{"compound": "Cs2NiAs2", "space_group": "Cmcm", "method": "r²SCAN+rVV10", "electric field gradient V_zz at Ni [×10²¹ V/m²]": -4.84, "EFG asymmetry (Ni)": 0.30, "absolute value of eQV_zz/h at the nickel nucleus [MHz]": 18.9, "Ni NQR frequency ν_NQR (highest line) [MHz]": 9.62, "electric field gradient V_zz at As [×10²¹ V/m²]": 18.3, "EFG asymmetry (As)": 0.06}
{"compound": "tetragonal ordered CdSe₀.₂Te₀.₈", "space_group": "I4̄m2", "method": "PET-OMat-S (machine-learned potential)", "remark": "without LO-TO splitting", "top zone-centre optical mode [cm-1]": 162}
{"compound": "monoclinic C₄HfNb₃", "space_group": "C2/m", "method": "r2SCAN meta-GGA", "crystal density [g/cm3]": 9.10, "energy relative to competing phases [meV/atom]": 4, "E_coh [eV/atom]": 7.77, "D(E_F) [per eV per atom]": 0.34}
{"compound": "wurtz-stannite Ag₂CdGeS₄", "method": "r2SCAN meta-GGA", "electron DOS effective mass [m_0]": 0.17, "300 K effective density of conduction-band states N_C [per cm³]": 1.8e+18, "energy separation to the next conduction band [eV]": 1.11, "effective hole mass [m_0]": 0.91, "valence-band density-of-states effective mass [m_0]": 1.3, "hole effective density of states (Nv) at 300 K [per cm³]": 3.7e+19}
{"compound": "orthorhombic CuGaSSe", "space_group": "I2₁2₁2₁", "method": "AMSET without the carriers' screening of phonons (r²SCAN's bands fitted to HSE06's, with spin-orbit coupling)", "fraction of electron scattering due to polar phonons in the pure crystal at 300 K [%]": 95, "thermoelectric power factor (PF) anisotropy ratio, best/worst axis, with electron doping optimised for the best axis (AMSET, T = 300 K)": 1.1, "peak n-type thermoelectric power factor S²σ at 300 K along the most favorable axis, from AMSET [μW/(cm K²)]": 5.0, "electrical conductivity at an electron concentration of 10¹⁹ cm⁻³ and 300 K (AMSET) [S/cm]": 426, "electron mobility at n = 10¹⁹ cm⁻³ and 300 K (AMSET) [cm2/V·s]": 266}
{"compound": "monoclinic GeSb₂Se₃Y₆", "space_group": "C2/m", "method": "r²SCAN+rVV10", "absolute value of eQV_zz/h at the antimony nucleus [MHz]": 28.1, "Sb NQR frequency ν_NQR (highest line) [MHz]": 8.34}
{"compound": "Mg3Zn2Ga3", "space_group": "Cmcm", "method": "r²SCAN, with independent particles", "extinction coefficient k of the film at 365 nm": 4.08, "film refractive index at 365 nm": 1.23}
{"compound": "tetragonal CoGaIn₄Y", "space_group": "P4/mmm", "method": "r2SCAN meta-GGA", "absolute value of eQV_zz/h at the gallium nucleus [MHz]": 24.4, "Ga NQR frequency ν_NQR (highest line) [MHz]": 12.2}